Calculated properties

r²SCAN gives monoclinic Cu2Hf3Zn4 in C2/m, monoclinic an energy above hull (E_hull) of 51 meV atom⁻¹, a cohesive energy E_c of 3.86 eV per atom, a N(E_F) of 0.75 per eV per atom, a bare electronic specific heat coefficient γ of 15.84 mJ/(mol K²), a mass density of 10.66 g/cm^3 and a heat of formation with spin-orbit effects included of -0.215 eV per atom.
r²SCAN gives orthorhombic DyGa in Cmcm, orthorhombic a vibrational entropy at 50 K of 11.6 J/(mol K), a vibrational entropy at 100 K of 33.6 J/(mol K), a vibrational entropy at 200 K of 63.8 J/(mol K), a vibrational entropy at 298 K of 82.8 J/(mol K), a vibrational entropy at 600 K of 117.0 J/(mol K) and a vibrational entropy at 1000 K of 142.4 J/(mol K).
r²SCAN predicts that triclinic B4La2O9 in P-1, triclinic has a constant-volume heat capacity at 50 K of 26 J/(mol K), a constant-volume heat capacity at 100 K of 76 J/(mol K), a constant-volume heat capacity at 200 K of 158 J/(mol K), a constant-volume heat capacity at 298 K of 218 J/(mol K), a constant-volume heat capacity at 600 K of 312 J/(mol K) and a constant-volume heat capacity at 1000 K of 348 J/(mol K).
Measurements on CaB2O4 (Pbcn) find a standard entropy of 104.85 J/(mol K) (single crystal, 298 K). r2SCAN, harmonic gives monoclinic calcium metaborate (CaB2O4) in P21/c, monoclinic an ω_upper/ω_lower of the lowest phonon gap (r2SCAN, 1 if none) of 1, a r2SCAN zero-point vibrational energy of 110.0 meV atom⁻¹ and a vibrational entropy S_vib at 298 K (r2SCAN) of 76.3 J/(mol K).